Within PBEsol, an In$_\text{Ir}$ center in tetragonal IrRh$_{2}$Ni$_{5}$ [I4/mmm] (site fraction 1/4) is found to have a density of states within about 0.4 eV of the Fermi energy of 1.611 states/eV per atom, a spin polarization around the Fermi energy of -19.16 % and a maximum atom-resolved spin moment of 0.749 μ_B.
Within r2SCAN+rVV10, monoclinic ZnIn$_{2}$Cl$_{8}$ [C2/m] is found to have a hole mass m$_{h}$ at 23 degrees from [101] of 1.6 m0, a b-axis hole mass m$_{h}$,b of 5.8 m0 and a hole mass m$_{h}$ at 15 degrees from [10$\bar{1}$] of 38 m0.
Within r²SCAN, AlP [P42/mnm] is found to have a number of 3p electrons per aluminum atom in filled states of 1.7, a number of 3p electrons per phosphorus atom in filled states of 4.0 and a centroid of the occupied P 3p PDOS (E$_{VBM}$ = 0) of -2.50 eV.
BaVWO6 [C2] was studied in r2SCAN+U, where its spin splitting between the valence band edges equals 1.47 eV and its opposite-spin conduction band edge above the CBM equals 0.62 eV.
orthorhombic TiCuZnIn [Pmmm] was studied in r²SCAN, where its In-site V$_{zz}$ equals 14.3 ×10²¹ V/m², its (V$_{xx}$ − V$_{yy}$)/V$_{zz}$ at the In site equals 0.12, its In quadrupolar coupling magnitude equals 267 MHz and its highest In NQR frequency equals 44.4 MHz.
trigonal Tl$_{3}$CaMn$_{2}$Cl$_{9}$ [P$\bar{3}$m1] was studied in r2SCAN+U+rVV10, where its antiferromagnetic-to-paramagnetic transition temperature equals 35 K, its mean-field critical temperature equals 79 K, its T$_{CW}$ equals -88 K, its energy span of the magnon dispersion equals 7.9 meV, its maximum magnon velocity equals 3.5 km s⁻¹ and its minimum spin-wave velocity equals 1.3 km s⁻¹.
Within HSE06, the (100) monoclinic Ni$_{2}$Mn$_{3}$O$_{8}$ surface [C2/m] (terminated by Ni over 4 O, from the bulk band edges) is found to have a surface electron affinity of 3.6 eV.
tetragonal TiCu$_{3}$Al$_{4}$ [P4/mmm] was studied in MS-PBEl, where its volume per atom equals 14 Å³/atom.
tetragonal RbIrCdIn$_{2}$ [P4/mmm] was studied in r²SCAN, where its Rb-site V$_{zz}$ equals 0.30 ×10²¹ V/m², its (V$_{xx}$ − V$_{yy}$)/V$_{zz}$ at the Rb site equals 0.00, its Rb quadrupolar coupling magnitude equals 0.981 MHz, its highest Rb NQR frequency equals 0.490 MHz, its Cd-site V$_{zz}$ equals -32.2 ×10²¹ V/m² and its (V$_{xx}$ − V$_{yy}$)/V$_{zz}$ at the Cd site equals 0.00.
Within r2SCAN+rVV10, monoclinic Pb$_{2}$MgSnCl$_{8}$ [P2/m] is found to have a b-axis hole mass m$_{h}$,b of 0.67 m0, a hole mass m$_{h}$ at 16 degrees from [101] of 1.7 m0 and a hole mass m$_{h}$ at 18 degrees from [10$\bar{1}$] of 4.3 m0.
Within r²SCAN, the Mo$_{3}$Si/Si(001) contact, with Al segregated at the interface is found to have an interfacial energy of 1.28 J/m².
Ca2Pd5Cu5 [Pmmm] was studied in r²SCAN, where its resistivity × MFP, worst axis equals 16.7 ×10⁻¹⁶ Ω m².